Within r2SCAN, NiTmGe<sub>3</sub> [Cmmm, #65] is found to have a modulus of rigidity (G) of 63 GPa.

Within r2SCAN, ZnCa<sub>3</sub>O<sub>4</sub> [Pmn2<sub>1</sub>, #31] is found to have a modulus of rigidity (G) of 30.9 GPa, an elastic modulus (E) of 83.5 GPa, a transverse contraction ratio of 0.35, a volumetric mass density of 3.43 g/cc, a bulk modulus (K) of 94.7 GPa and a Ranganathan–Ostoja-Starzewski anisotropy index of 3.1.

perovskite TaSrO<sub>2</sub>N was studied in r2SCAN, where its modulus of rigidity (G) equals 133 GPa, its elastic modulus (E) equals 325 GPa, its transverse contraction ratio equals 0.22, its volumetric mass density equals 8.07 g/cc, its bulk modulus (K) equals 193 GPa and its Ranganathan–Ostoja-Starzewski anisotropy index equals 0.12.

Within r2SCAN, Bi<sub>4</sub>GaTa<sub>13</sub>Cs [Pmmm, #47] is found to have a modulus of rigidity (G) of 25 GPa and an elastic modulus (E) of 65 GPa.

Within r2SCAN, PtNiZr<sub>4</sub> [I422, #97] is found to have a modulus of rigidity (G) of 19.3 GPa, an elastic modulus (E) of 55.3 GPa, a transverse contraction ratio of 0.43, a volumetric mass density of 8.85 g/cc, a bulk modulus (K) of 135 GPa and a Ranganathan–Ostoja-Starzewski anisotropy index of 4.4.

Within r2SCAN, Ca2HfTiO6 [P21/c] is found to have a modulus of rigidity (G) of 105 GPa, an elastic modulus (E) of 263 GPa, a transverse contraction ratio of 0.26, a volumetric mass density of 5.61 g/cc, a bulk modulus (K) of 180 GPa and a Ranganathan–Ostoja-Starzewski anisotropy index of 0.06.

Within r2SCAN, Mg3Rh4Ge [I4/mmm] is found to have a modulus of rigidity (G) of 82.9 GPa, an elastic modulus (E) of 210 GPa, a transverse contraction ratio of 0.27, a volumetric mass density of 8.12 g/cc, a bulk modulus (K) of 151 GPa and a Ranganathan–Ostoja-Starzewski anisotropy index of 0.02.

Within r2SCAN, ZnPd<sub>8</sub>As<sub>2</sub> [Cm, #8] is found to have a modulus of rigidity (G) of 25.7 GPa, an elastic modulus (E) of 73.2 GPa, a transverse contraction ratio of 0.42, a volumetric mass density of 10.5 g/cc, a bulk modulus (K) of 156 GPa and a Ranganathan–Ostoja-Starzewski anisotropy index of 2.5.